Formula	Space group	System	Theory	Remark	Result
Ge3AsP2	C2/m	electrons	r²SCAN + spin-orbit coupling	The undoped crystal's own electrons and holes change the coefficient by 10 μV/K or more up to 10¹⁹ per cm³ at 900 K, and the second set's often at heavier doping and lower temperature too. Those values hang on the gap, and on giving electrons and holes the same relaxation time. r2SCAN usually makes a gap too narrow. HSE06 gives these bands a gap of 1.07 eV	S at carrier concentration 1e+18 cm⁻³ and T = 600 K -620 μV/K; S at carrier concentration 1e+19 cm⁻³ and T = 600 K -428 μV/K; S at carrier concentration 1e+20 cm⁻³ and T = 600 K -251 μV/K; S at carrier concentration 1e+21 cm⁻³ and T = 600 K -117 μV/K
Sn2Sb2Te5	P-3m1	conduction electrons	r²SCAN + spin-orbit coupling	The undoped crystal's own electrons and holes change the coefficient by 10 μV/K or more up to 10²⁰ per cm³ at 300 K, up to 10²⁰ at 600 K and up to 10²¹ at 900 K, and the second set's often at heavier doping and lower temperature too. Those values, of which some even have their sign reversed, hang on the overlap, and on giving electrons and holes the same relaxation time. r2SCAN can close a real gap	S at carrier concentration 1e+18 cm⁻³ and T = 600 K 76 μV/K; S at carrier concentration 1e+19 cm⁻³ and T = 600 K 69 μV/K; S at carrier concentration 1e+20 cm⁻³ and T = 600 K -24 μV/K; S at carrier concentration 1e+21 cm⁻³ and T = 600 K -69 μV/K
Cs2Al2O(PO4)2	P-1	p-type transport	r²SCAN + spin-orbit coupling	The holes are so heavy that they may hop rather than move in bands, which the calculation assumes	S at carrier concentration 1e+18 cm⁻³ and T = 600 K 817 μV/K; S at carrier concentration 1e+19 cm⁻³ and T = 600 K 619 μV/K; S at carrier concentration 1e+20 cm⁻³ and T = 600 K 420 μV/K; S at carrier concentration 1e+21 cm⁻³ and T = 600 K 223 μV/K
BiCuOSe	P4/nmm	holes	HSE06 + spin-orbit coupling	-	S at carrier concentration 1e+18 cm⁻³ and T = 600 K 709 μV/K; S at carrier concentration 1e+19 cm⁻³ and T = 600 K 543 μV/K; S at carrier concentration 1e+20 cm⁻³ and T = 600 K 346 μV/K; S at carrier concentration 1e+21 cm⁻³ and T = 600 K 157 μV/K
trechmannite (AgAsS2)	-	p-type transport	r²SCAN + spin-orbit coupling	-	S at carrier concentration 1e+18 cm⁻³ and T = 600 K 769 μV/K; S at carrier concentration 1e+19 cm⁻³ and T = 600 K 570 μV/K; S at carrier concentration 1e+20 cm⁻³ and T = 600 K 372 μV/K; S at carrier concentration 1e+21 cm⁻³ and T = 600 K 169 μV/K
KNO2	Cm	p-type transport	HSE06 + spin-orbit coupling	-	S at carrier concentration 1e+18 cm⁻³ and T = 600 K 809 μV/K; S at carrier concentration 1e+19 cm⁻³ and T = 600 K 610 μV/K; S at carrier concentration 1e+20 cm⁻³ and T = 600 K 412 μV/K; S at carrier concentration 1e+21 cm⁻³ and T = 600 K 219 μV/K
Wadsley–Roth Nb9O21(PO4)	I-4	conduction electrons	HSE06 + spin-orbit coupling	-	S at carrier concentration 1e+18 cm⁻³ and T = 600 K -712 μV/K; S at carrier concentration 1e+19 cm⁻³ and T = 600 K -514 μV/K; S at carrier concentration 1e+20 cm⁻³ and T = 600 K -316 μV/K; S at carrier concentration 1e+21 cm⁻³ and T = 600 K -122 μV/K
alpha-Al2O3	-	conduction electrons	r²SCAN + spin-orbit coupling	-	S at carrier concentration 1e+18 cm⁻³ and T = 600 K -464 μV/K; S at carrier concentration 1e+19 cm⁻³ and T = 600 K -270 μV/K; S at carrier concentration 1e+20 cm⁻³ and T = 600 K -104 μV/K